DFT results

NaV₄O₈ (P4₁), element: Na / r²SCAN+U / average sodium binding energy 2.83 eV / average voltage for complete sodium deintercalation 2.83 V / ΔV/V0 on Na insertion (V0 = volume of the Na-free host) 0.7 % / ΔE vs. competing phases (all Na extracted) 54 meV atom⁻¹ / largest linear strain after removal of all sodium 0.3 %